Simulation summary

Q: What does rev-vdW-DF2 give for Zr2N [Pnnm, #58]?
A: The volume per atom is 16.0 Å³ per atom.